DFT results

| Crystal | Space group | Method | K0 [GPa] |
|---|---|---|---|
| V₂Mn₃Ga | Cmmm | r2SCAN meta-GGA | 95 |
| NbRu₅Ga₄ | P4/mmm | r2SCAN meta-GGA | 229 |
| BaZr4Tc3Bi | P4/nmm | DFT (PBEsol) | 66 |
| ErZnSn₂ | P4/nmm | r2SCAN meta-GGA | 69 |
| MoFeNiRh | I4̄m2 | r2SCAN meta-GGA | 236 |
| Co₄Ga₃Sn | R3̄m | r2SCAN meta-GGA | 165 |
| La₂MgIr₃Si₄ | P4̄m2 | r2SCAN meta-GGA | 143 |
| CsPaSe₃ | Pm3̄m | r²SCAN+rVV10 | 59 |